Calculated properties

Sr2BN2Br [R-3m] | r2SCAN meta-GGA | energy above hull 0.0 meV/atom | cohesive energy 5.06 eV/atom | density 3.75 g/cm³; vs experimental value: Sr2BN2Br (trigonal): density = 3.77 g/cm³ (X-ray density)
KGa3I8 [C2/m] | r2SCAN+rVV10 | energy above hull 56 meV/atom | cohesive energy 2.49 eV/atom | density 4.04 g/cm³ | formation energy with spin-orbit coupling -0.670 eV/atom
Mg14CoAlO16 [Pmmm] | r2SCAN+U | energy above hull 62 meV/atom | density 3.82 g/cm³
BaMnCl4 [I41/amd] | r2SCAN+U+rVV10 | energy above hull 79 meV/atom | density 2.82 g/cm³
Rb2VF6 [Immm] | r2SCAN+U | energy above hull 12 meV/atom | density 3.60 g/cm³
NaAgFeCl5 [C2/c] | r2SCAN+U+rVV10 | energy above hull 71 meV/atom | density 2.93 g/cm³
CsNa3Hg4F12 [Im-3] | r2SCAN meta-GGA | energy above hull 38 meV/atom | cohesive energy 2.94 eV/atom | density 6.35 g/cm³ | formation energy with spin-orbit coupling -2.113 eV/atom
Li7Ba2CuN4 [Imm2] | r2SCAN meta-GGA | energy above hull 10 meV/atom | cohesive energy 3.20 eV/atom | density 3.60 g/cm³
Mg3MnSe4 [P2/c] | r2SCAN meta-GGA | energy above hull 25 meV/atom | cohesive energy 3.62 eV/atom | density 4.51 g/cm³
Ag2TeS [P1] | r2SCAN meta-GGA | energy above hull 71 meV/atom | cohesive energy 2.77 eV/atom | density 6.82 g/cm³ | formation energy with spin-orbit coupling -0.021 eV/atom
AgPdF4 [P21/c] | r2SCAN meta-GGA | energy above hull 11 meV/atom | cohesive energy 3.17 eV/atom | density 5.95 g/cm³
Li4ScCrO6 [C2] | r2SCAN+U | energy above hull 90 meV/atom | density 3.44 g/cm³
BaV3O8 [P-1] | r2SCAN+U | energy above hull 54 meV/atom | density 4.34 g/cm³
beta-mercury tetraborate | r2SCAN meta-GGA | energy above hull 34 meV/atom | cohesive energy 5.95 eV/atom | density 6.01 g/cm³ | formation energy with spin-orbit coupling -2.182 eV/atom
MgNiGeO4 [Imma] | r2SCAN+U | energy above hull 43 meV/atom | density 5.06 g/cm³
Ba3Sc2Bi4 [C2/m] | r2SCAN+rVV10 | energy above hull 55 meV/atom | cohesive energy 3.81 eV/atom | density 6.37 g/cm³ | formation energy with spin-orbit coupling -0.987 eV/atom